r2SCAN+rVV10 run on AmCsS₂ (space group R3̄m) finished: energy above the convex hull = 0.0 meV/atom, cohesive energy = 4.27 eV per atom, density of states at the Fermi level = 0.58 per eV per atom, Sommerfeld parameter γ from the bare DOS at EF = 5.52 mJ/(mol K²), density = 6.08 g cm⁻³, heat of formation with spin-orbit effects included = -1.919 eV per atom
DFT-r2SCAN run on Ga₆ZnMg (space group P4/mmm) finished: energy above the convex hull = 76 meV/atom, cohesive energy = 2.51 eV per atom, density of states at the Fermi level = 0.27 per eV per atom, Sommerfeld parameter γ from the bare DOS at EF = 5.04 mJ/(mol K²), density = 5.67 g cm⁻³
PBEsol+DMFT run on Pd₂TiZr (space group P4/mmm), (001) in-plane biaxial strain of -1.5% finished: Sommerfeld parameter γ = 9.968 mJ/(mol K²)
DFT-r2SCAN run on Ru₄MoTi₅ (space group P4/mmm) finished: energy above the convex hull = 25 meV/atom, cohesive energy = 6.10 eV per atom, density of states at the Fermi level = 0.51 per eV per atom, Sommerfeld parameter γ from the bare DOS at EF = 12.1 mJ/(mol K²), density = 8.37 g cm⁻³